CuF3 (Im-3, cubic)
functional: DFT-r2SCAN
theoretical change in the smallest direct energy gap per unit volumetric strain: -0.98 eV
normalized volume derivative of the magnetic moment, (V/M)(dM/dV): -0.38
bulk modulus (K): 62.2 GPa

Li6Sr3Nb2O11 (Pmma, orthorhombic)
functional: DFT-r2SCAN
hull distance: 0.0 meV/atom
cohesive energy of the solid: 5.43 eV/atom
mass density: 4.33 g/cc

K3DySi2O7 (P6_3/mcm, hexagonal)
functional: DFT-r2SCAN
mh* (ab plane): 1.6 m₀
hole effective mass along the c axis: 10 m₀

ZnCr2Se4 (Fd-3m, cubic)
functional: r2SCAN0
E_form: -1.0 eV/atom

Gd2VO5 (Pnma, orthorhombic)
functional: r2SCAN+U
E_form: -3.4 eV/atom

Mo2Cr (Cmcm)
functional: DFT-r2SCAN
plasma energy: 4.98 eV
square root of the mean-square Fermi velocity: 5.96 ×10⁵ m/s
ρλ: 12.9 ×10⁻¹⁶ Ω m²
minimum plasma frequency: 3.84 eV
highest plasma frequency ωp in any direction: 5.52 eV
ρλ product along the best axis: 10.5 ×10⁻¹⁶ Ω m²

Ni8Si2P (C2/m, monoclinic)
functional: DFT-r2SCAN
σ_abs/V for a small spherical nanoparticle in water at λ = 400–700 nm: 17 μm²/μm³
σ_abs/V for a small spherical nanoparticle in water at λ = 700–1350 nm: 5.2 μm²/μm³

Fm-3m Pt(110) deposited on Pm-3m CoAl(110)
functional: r2SCAN+rVV10
work of separation: 4.77 J/m^2
minimum atom–atom distance between film and substrate: 2.43 angstrom
CPD: 0.444 eV